First-principles data

r2SCAN+U predicts that LaMnF7 (P21/c) has a distance between the nearest manganese and fluorine atoms of 1.80 Å and a distance between the nearest lanthanum and fluorine atoms of 2.31 Å.
r2SCAN+rVV10 predicts that Mg3MnSe4 (Pmn21) has a Vzz at the Mn nucleus of 0.118 ×10²¹ V/m², an EFG asymmetry (Mn) of 0.49, an absolute value of the nuclear quadrupole coupling constant of manganese of 0.940 MHz and a highest Mn NQR frequency of 0.270 MHz.
DFT-r2SCAN gives CaMgIn3 (I-4m2) (remark: metallic, and in good metals electrons carry most of the heat) a ratio of bulk modulus to shear modulus of 1.72, a longitudinal elastic wave velocity (vl) of 3.92 km/s, a shear sound velocity of 2.24 km/s, an average sound velocity of 2.49 km/s, a Debye temperature of 248 K and a minimum lattice thermal conductivity κ_min of 0.52 W m-1 K-1.
DFT-r2SCAN gives Mg2ZnSn2 (Ibam) an unscreened Drude plasma frequency ħω_p of 5.41 eV, a lowest principal unscreened plasma frequency of 4.42 eV, a lowest volume plasmon energy Ep of 12.88 eV, a percentage of solar radiation absorbed by an opaque slab of 31 %, a luminous transmittance of a 10 nm thick film of 12 % and a spectral extent of optical hyperbolicity of 0.00 eV.
r2SCAN + spin-orbit coupling predicts that conduction electrons in BC8 silicon (remark: The undoped crystal's own electrons and holes change the coefficient by 10 μV/K or more up to 10²⁰ per cm³ at 300 K, up to 10²⁰ at 600 K and up to 10²⁰ at 900 K, and the second set's often at heavier doping and lower temperature too. Those values hang on the overlap, and on giving electrons and holes the same relaxation time. r2SCAN can close a real gap. HSE06 gives these bands no gap) has a peak relaxation-time-normalized power factor at 300 K of 33 ×10¹⁰ W/(m K² s), a peak relaxation-time-normalized power factor at 600 K of 75 ×10¹⁰ W/(m K² s) and a peak relaxation-time-normalized power factor at 900 K of 100 ×10¹⁰ W/(m K² s).
DFT-r2SCAN predicts that Dy3NiGaS7 (P63) (remark: 4f levels left out) has an energy above the convex hull of 1 meV/atom, a mass per unit volume of 5.75 g/cm3 and a M_tot (excl. 4f) of 0.00 μB per formula unit.
DFT-r2SCAN predicts that GdNiAl4Ge2 (R-3m) has an occupation n_3p per Al atom of 2.0, a DOS-weighted average of E − EF over occupied Al 3p states of -3.86 eV, an occupation n_4s per Ge atom of 1.3, a DOS-weighted average of E − EF over occupied Ge 4s states of -8.82 eV, an occupation n_4p per Ge atom of 3.2 and a DOS-weighted average of E − EF over occupied Ge 4p states of -2.81 eV.
DFT-r2SCAN gives the (110) surface of Ag2BeSiTe4 (I-42m) (remark: may be polar) a surface energy σ of 0.3 J/m2.